Computed values

SOGGA run on HgZn2Se2Te (space group Cm), sheared by +2.25% between the [100] and [010] axes finished: lowest optical-branch frequency at the BZ center (negative for an imaginary mode) = 17.75 1/cm
r²SCAN+rVV10 run on C14H12CoN4O2 (space group C2/c) finished: pressure derivative of the band gap = -59.1 meV/GPa, calculated band gap volume deformation potential = 0.74 eV, calculated hydrostatic deformation potential of the lowest direct gap (dE/d ln V) = 0.72 eV, logarithmic volume derivative of the magnetic moment = 0.06, bulk modulus = 12.4 GPa
r2SCAN meta-GGA run on CdHfN2 (space group R-3m) finished: electron effective mass = 0.23 m_0
HSE06 + spin-orbit coupling run on Ba2SrAs2O8 (space group R-3m), CB electrons finished: maximum PF/τ at 300 K = 2.6 ×10¹⁰ W/(m K² s), maximum PF/τ at 600 K = 7.3 ×10¹⁰ W/(m K² s), maximum PF/τ at 900 K = 13 ×10¹⁰ W/(m K² s)
r2SCAN meta-GGA run on HfLiRbO3 (space group Cmcm) finished: SOC-corrected cohesive energy = 5.64 eV per atom
r2SCAN meta-GGA run on MnB4 (space group P21/c) finished: ΔH_f = -0.2 eV per atom
PBEsol+DMFT at 600 K with a fixed double counting, paramagnetic run on Fe3B5 (space group P21/m), double counting: fixed, bands: pbesol, kelvin: 600 finished: DMFT gap in the paramagnetic phase = 0.0 eV, m*/m_band (DMFT) = 2.27, DMFT Sommerfeld coefficient C_el/T per formula unit = 49.2 mJ/(mol K²), largest long-time local moment (z component, paramagnetic DMFT) = 1.03 μB, largest equal-time local moment along one axis in DMFT = 1.93 μB
rVV10 run on Hf2S3Se (space group Cm) finished: lowest optical-branch frequency at the BZ center (negative for an imaginary mode) = 52.95 1/cm
r2SCAN meta-GGA run on Ti6AlO3 (space group P-3m1), (01-11)-oriented surface finished: workfunction = 3.7 eV
r2SCAN meta-GGA run on MnAl5 (space group P6322) finished: elastic shear modulus = 65.3 GPa, E = 155 GPa, transverse contraction ratio = 0.19, mass per unit volume = 3.52 g/cc, bulk modulus = 82.3 GPa, universal elastic anisotropy (A_U) = 0.00
GGA-PBEsol run on Cu4AgRh (space group F-43m) finished: ΔH_f = 0.1 eV per atom
r²SCAN+rVV10 run on PdBa4SeBr2 (space group P2/m) finished: saturation magnetic polarisation J_s = 0.060 T, spin polarisation at the Fermi level = 35 %
r²SCAN+rVV10 run on PuLi3Cl8 (space group R-3m) finished: energy above hull (E_hull) = 102 meV atom⁻¹, cohesion energy = 3.46 eV per atom, mass per unit volume = 3.28 g/cc, formation enthalpy with spin-orbit coupling = -1.898 eV per atom
HSE06 hybrid DFT run on Ni3Tl2Se4 (space group Fmmm) finished: calculated smallest valence-to-conduction band gap at the same k-point = 1.068 eV
r2SCAN meta-GGA run on Np2PaK3O9 (space group P-3m1) finished: ΔH_f = -3.1 eV per atom
GGA-PBEsol run on Ti2FePt2CuAl2 (space group P-4m2), neutral Cu-on-Fe antisite, 32-atom cell finished: density of states N(E) averaged over approximately E_F ± 0.4 eV = 0.508 states/eV per atom, spin polarization near the Fermi level = 17.10 %, total spin magnetic moment of the cell = 3.95 μB, maximum site-projected spin moment = 1.571 μB
r²SCAN+rVV10 run on Bi2Mg (space group Cmcm) finished: main component V_zz of the EFG tensor at Mg = 0.60 ×10²¹ V/m², EFG asymmetry parameter η at the Mg site = 0.04, size of the Mg NMR quadrupolar coupling C_Q = 2.90 MHz, max. NQR freq. (Mg) = 0.871 MHz, main component V_zz of the EFG tensor at Bi = 24.8 ×10²¹ V/m², EFG asymmetry parameter η at the Bi site = 0.55
r2SCAN meta-GGA run on Sc4PtZn2Ga (space group R-3m) finished: K_0 = 98 GPa
r2SCAN meta-GGA run on VMn2Na2Se4 (space group C2/m) finished: conduction-band density-of-states effective mass = 7.4 m_0, N_c at 300 K = 5e+20 cm^-3, energy of the next same-spin conduction band above the lowest conduction band = 0.03 eV, hole eff. mass = 6.8 m_0, m*_DOS,h = 11 m_0, effective density of states in the valence band at 300 K = 9.4e+20 cm^-3
r2SCAN meta-GGA run on Rh2MnNa2Se6 (space group C2/m) finished: mean Mn spin moment together with the spin it induces in its surroundings = 3 μB
r2SCAN meta-GGA run on TiAg3F9 (space group Cc) finished: largest sphere-integrated spin magnetic moment = 0.46 μB, stabilization energy of the best altermagnetic state over the best competing magnetic state = -4.5 meV per magnetic atom
r²SCAN+D3(BJ) run on CuLiNaPS4 (space group I-4), (001)-plane biaxial strain: +1.6%, cell clamped out of plane finished: static ε_r = 9
HSE06 hybrid DFT run on non-crystalline Al–O (40 at.% Al and 60 at.% O), carbon incorporated on the oxygen site, averaged over sites (remark: this method failed its lab check; a learned potential made the glass) finished: ε(1-/2-) − E_v = 4.34 eV, E_c − ε(1-/2-) = 1.12 eV, ε(2+/0) − E_v = 2.85 eV, E_c − ε(2+/0) = 2.62 eV, ε(1+/1-) − E_v = 2.98 eV, E_c − ε(1+/1-) = 2.48 eV
PET-OMat-S (machine-learned potential) run on CeGa (space group Pm-3m) finished: ΔE (vs. Cmcm phase) = 9.11 meV atom⁻¹